| crystal | symmetry | case | theory | remark | result |
|---|---|---|---|---|---|
| LiLaEuSe3 | No. 12 | - | r2SCAN+rVV10 | - | hull distance 57 meV atom⁻¹; atomisation energy per atom 4.80 eV per atom; Fermi-level density of states 0.25 per eV per atom; unrenormalized Sommerfeld coefficient γ0 3.60 mJ/(mol K²); D_calc 5.59 g cm⁻³ |
| YCdCr2O8 | No. 119 | - | r2SCAN+U | - | hull distance 26 meV atom⁻¹; Fermi-level density of states 0.07 per eV per atom; unrenormalized Sommerfeld coefficient γ0 1.9 mJ/(mol K²); D_calc 4.56 g cm⁻³ |
| Sc3HfZr4 | No. 25 | - | r2SCAN meta-GGA | - | atomisation energy per atom 5.10 eV per atom; Fermi-level density of states 1.10 per eV per atom; unrenormalized Sommerfeld coefficient γ0 20.72 mJ/(mol K²); D_calc 6.01 g cm⁻³; formation energy E_f calculated with spin–orbit coupling (SOC) 0.047 eV per atom |
| ScZrRuCo | No. 216 | - | PBEsol+DMFT | - | Sommerfeld constant 6.304 mJ/(mol K²) |
| La2Mg4RuIr | Amm2 | - | r2SCAN meta-GGA | - | hull distance 23 meV atom⁻¹; atomisation energy per atom 3.85 eV per atom; Fermi-level density of states 0.76 per eV per atom; unrenormalized Sommerfeld coefficient γ0 14.24 mJ/(mol K²); D_calc 6.00 g cm⁻³; formation energy E_f calculated with spin–orbit coupling (SOC) -0.327 eV per atom |
| HfCoPt2 | No. 123 | - | PBEsol+DMFT | - | Sommerfeld constant 18.112 mJ/(mol K²) |
| CuMnRuO6 | No. 15 | - | r2SCAN+U | - | hull distance 67 meV atom⁻¹; Fermi-level density of states 0.13 per eV per atom; unrenormalized Sommerfeld coefficient γ0 2.88 mJ/(mol K²); D_calc 5.70 g cm⁻³ |
| Sr3BiO3Cl3 | Pnma | - | r2SCAN meta-GGA | - | phonon entropy at 50 K 43 J/(mol K); phonon entropy at 100 K 120 J/(mol K); phonon entropy at 200 K 242 J/(mol K); phonon entropy at 298 K 327 J/(mol K); phonon entropy at 600 K 491 J/(mol K); phonon entropy at 1000 K 616 J/(mol K) |
| Mg2NiAg | No. 123 | - | PBEsol+DMFT | - | Sommerfeld constant 4.944 mJ/(mol K²) |
| V2Fe3Al | No. 123 | - | PBEsol+DMFT | - | Sommerfeld constant 25.944 mJ/(mol K²) |
| ScTi3Pd6 | No. 11 | - | r2SCAN meta-GGA | - | hull distance 27 meV atom⁻¹; atomisation energy per atom 4.93 eV per atom; Fermi-level density of states 0.63 per eV per atom; unrenormalized Sommerfeld coefficient γ0 15.0 mJ/(mol K²); D_calc 8.79 g cm⁻³ |
| Ti2InN | P63/mmc | -2.4% uniaxial strain along [1-100] | PBEsol+DMFT | - | Sommerfeld constant 6.276 mJ/(mol K²) |
| Ba3Zn8Al3 | No. 71 | - | r2SCAN meta-GGA | - | hull distance 80 meV atom⁻¹; atomisation energy per atom 2.25 eV per atom; Fermi-level density of states 0.46 per eV per atom; unrenormalized Sommerfeld coefficient γ0 15.1 mJ/(mol K²); D_calc 5.36 g cm⁻³ |
| ScHf2Pd9 | No. 123 | - | r2SCAN meta-GGA | - | hull distance 0.0 meV atom⁻¹; atomisation energy per atom 5.37 eV per atom; Fermi-level density of states 0.12 per eV per atom; unrenormalized Sommerfeld coefficient γ0 3.5 mJ/(mol K²); D_calc 11.96 g cm⁻³; formation energy E_f calculated with spin–orbit coupling (SOC) -0.897 eV per atom |
| MoCrMnGa | F-43m | - | r2SCAN meta-GGA | - | hull distance 176 meV atom⁻¹; atomisation energy per atom 3.77 eV per atom; Fermi-level density of states 0.87 per eV per atom; unrenormalized Sommerfeld coefficient γ0 8.24 mJ/(mol K²); D_calc 7.84 g cm⁻³ |
| Y3PdZn2 | No. 123 | - | r2SCAN meta-GGA | - | hull distance 2 meV atom⁻¹; atomisation energy per atom 3.80 eV per atom; Fermi-level density of states 0.62 per eV per atom; unrenormalized Sommerfeld coefficient γ0 8.76 mJ/(mol K²); D_calc 6.30 g cm⁻³ |
| NiRhTeO6 | P42nm | - | r2SCAN+U, harmonic | - | ω_upper/ω_lower of the lowest-lying phonon gap (r2SCAN+U, 1 if none) 1.22; zero-point energy (r2SCAN+U) 73.6 meV atom⁻¹; S_vib (298 K, r2SCAN+U) 144.9 J/(mol K) |
| Ti3TaC2 | No. 166 | - | r2SCAN meta-GGA | - | hull distance 62 meV atom⁻¹; atomisation energy per atom 6.90 eV per atom; Fermi-level density of states 0.73 per eV per atom; unrenormalized Sommerfeld coefficient γ0 10.26 mJ/(mol K²); D_calc 7.22 g cm⁻³; formation energy E_f calculated with spin–orbit coupling (SOC) -0.693 eV per atom |
| WIr2Co | P4/mmm | - | PBEsol+DMFT | - | Sommerfeld constant 9.576 mJ/(mol K²) |
| WRu4 | No. 87 | - | PBEsol+DMFT | - | Sommerfeld constant 14.545 mJ/(mol K²) |
| La4RhPTe2 | No. 10 | - | r2SCAN+rVV10 | - | hull distance 64 meV atom⁻¹; atomisation energy per atom 5.46 eV per atom; Fermi-level density of states 0.81 per eV per atom; unrenormalized Sommerfeld coefficient γ0 15.20 mJ/(mol K²); D_calc 6.44 g cm⁻³; formation energy E_f calculated with spin–orbit coupling (SOC) -1.547 eV per atom |
| Ir5Co | P-62m | (10-10) surface, 8.1 Å film | PBEsol+DMFT | not the ground state | Sommerfeld constant 25.368 mJ/(mol K²) |
| Cs7Au5O2 | No. 71 | - | r2SCAN meta-GGA | - | phonon entropy at 50 K 263 J/(mol K); phonon entropy at 100 K 458 J/(mol K); phonon entropy at 200 K 676 J/(mol K); phonon entropy at 298 K 809 J/(mol K); phonon entropy at 600 K 1049 J/(mol K); phonon entropy at 1000 K 1226 J/(mol K) |
| Nb2CrRh | P4/mmm | - | r2SCAN meta-GGA | - | hull distance 122 meV atom⁻¹; atomisation energy per atom 5.60 eV per atom; Fermi-level density of states 0.75 per eV per atom; unrenormalized Sommerfeld coefficient γ0 7.04 mJ/(mol K²); D_calc 9.26 g cm⁻³ |
| CuAlGeSiP4 | No. 82 | - | r2SCAN, harmonic, at constant volume | - | molar heat capacity at constant volume at 298 K (harmonic, r²SCAN) 167.2 J/(mol K) |
| Co2PtTe6 | P-31m | (10-10) surface, 11.6 Å film | PBEsol+DMFT | - | Sommerfeld constant 15.948 mJ/(mol K²) |
| La2Ga3Sn3 | No. 47 | - | r2SCAN meta-GGA | - | hull distance 88 meV atom⁻¹; atomisation energy per atom 3.81 eV per atom; Fermi-level density of states 0.46 per eV per atom; unrenormalized Sommerfeld coefficient γ0 8.64 mJ/(mol K²); D_calc 7.03 g cm⁻³; formation energy E_f calculated with spin–orbit coupling (SOC) -0.540 eV per atom |
| glassy HfO2–Al2O3 (71.8 mol% HfO2, 28.2 mol% Al2O3) | - | - | r2SCAN+rVV10 | a learned potential made the glass | vibrational entropy S_vib at 300 K 2.09 k_B per atom; zero-point energy per atom 76.9 meV atom⁻¹ |
| Y3In | Immm | - | r2SCAN meta-GGA | - | hull distance 45 meV atom⁻¹; atomisation energy per atom 4.02 eV per atom; Fermi-level density of states 0.84 per eV per atom; unrenormalized Sommerfeld coefficient γ0 7.96 mJ/(mol K²); D_calc 5.30 g cm⁻³ |
| IrGaGe2 | No. 63 | - | r2SCAN meta-GGA | - | hull distance 131 meV atom⁻¹; atomisation energy per atom 4.62 eV per atom; Fermi-level density of states 0.19 per eV per atom; unrenormalized Sommerfeld coefficient γ0 1.80 mJ/(mol K²); D_calc 10.24 g cm⁻³; formation energy E_f calculated with spin–orbit coupling (SOC) -0.180 eV per atom |
| Ba7Ca(O2)8 | Cm | - | r2SCAN, harmonic | - | edge wavenumber ratio ν_high/ν_low for the first gap in the r2SCAN lattice vibration spectrum (1 in the absence of a gap) 2.29; zero-point energy (ZPE) calculated with r2SCAN 48.6 meV atom⁻¹; DFT (r2SCAN) vibrational entropy at T = 298 K 684 J/(mol K) |
| K3As2Te4 | No. 14 | - | r2SCAN, harmonic | - | edge wavenumber ratio ν_high/ν_low for the first gap in the r2SCAN lattice vibration spectrum (1 in the absence of a gap) 1.08; zero-point energy (ZPE) calculated with r2SCAN 18.3 meV atom⁻¹; DFT (r2SCAN) vibrational entropy at T = 298 K 442.8 J/(mol K) |